Calculated properties

Na3(H2SO4)(HSO4)3 (space group P1)
functional: DFT (r2SCAN)
distance to the convex hull: 1 meV/atom
cohesive energy: 4.09 eV atom⁻¹
density ρ: 2.39 g/cm^3

Sr2InF7 (space group P21/c)
functional: DFT (r2SCAN)
distance to the convex hull: 0.0 meV/atom
cohesive energy: 4.92 eV atom⁻¹
density ρ: 5.04 g/cm^3

Cs4InBr6 (space group P4/mnc)
functional: r2SCAN+rVV10
distance to the convex hull: 80 meV/atom
cohesive energy: 3.03 eV atom⁻¹
density ρ: 4.27 g/cm^3

trigonal SrPtSeO₆ (space group #149)
functional: DFT (r2SCAN)
distance to the convex hull: 94 meV/atom
cohesive energy: 4.36 eV atom⁻¹
density ρ: 6.35 g/cm^3
formation energy with SOC: -1.360 eV atom⁻¹

triclinic C₁₃H₉N₃O₆S₄ (space group #2)
functional: r2SCAN+rVV10
distance to the convex hull: 541 meV/atom
cohesive energy: 4.71 eV atom⁻¹
density ρ: 1.79 g/cm^3

rhombohedral CsPu(SO₄)₂ (space group #148)
functional: r2SCAN+U
distance to the convex hull: 0.0 meV/atom
density ρ: 4.54 g/cm^3

Ba2YNpS6 (space group P21/c)
functional: r2SCAN+rVV10
distance to the convex hull: 52 meV/atom
cohesive energy: 5.38 eV atom⁻¹
density ρ: 4.86 g/cm^3
formation energy with SOC: -2.170 eV atom⁻¹

triclinic C₁₈H₁₆MnN₅O₄ (space group #2)
functional: r2SCAN+rVV10
distance to the convex hull: 254 meV/atom
cohesive energy: 5.07 eV atom⁻¹
density ρ: 1.71 g/cm^3

tetragonal AgCu₂PSe₄ (space group #121)
functional: DFT (r2SCAN)
distance to the convex hull: 0.0 meV/atom
cohesive energy: 3.21 eV atom⁻¹
density ρ: 5.55 g/cm^3

Rb3Y3SnSe8 (space group R-3m)
functional: r2SCAN+rVV10
distance to the convex hull: 32 meV/atom
cohesive energy: 4.40 eV atom⁻¹
density ρ: 4.47 g/cm^3
formation energy with SOC: -1.690 eV atom⁻¹

monoclinic Ba₄CaAg (space group #15)
functional: DFT (r2SCAN)
distance to the convex hull: 71 meV/atom
cohesive energy: 2.22 eV atom⁻¹
density ρ: 3.64 g/cm^3

orthorhombic KGdHgS₃ (space group #63)
functional: r2SCAN+rVV10
distance to the convex hull: 58 meV/atom
cohesive energy: 3.99 eV atom⁻¹
density ρ: 5.30 g/cm^3
formation energy with SOC: -1.472 eV atom⁻¹

monoclinic Sr₃MoO₆ (space group #14)
functional: DFT (r2SCAN)
distance to the convex hull: 13 meV/atom
cohesive energy: 5.67 eV atom⁻¹
density ρ: 5.14 g/cm^3

triclinic PtC₁₀N₂H₁₀Cl₂ (space group #2)
functional: r2SCAN+rVV10
distance to the convex hull: 236 meV/atom
cohesive energy: 4.88 eV atom⁻¹
density ρ: 2.57 g/cm^3
formation energy with SOC: -0.127 eV atom⁻¹

orthorhombic C₇H₉NO₃ (space group #19)
functional: r2SCAN+rVV10
distance to the convex hull: 371 meV/atom
cohesive energy: 4.60 eV atom⁻¹
density ρ: 1.49 g/cm^3

tetragonal LiTlTe₂ (space group #122)
functional: r2SCAN+rVV10
distance to the convex hull: 67 meV/atom
cohesive energy: 2.76 eV atom⁻¹
density ρ: 5.76 g/cm^3
formation energy with SOC: -0.515 eV atom⁻¹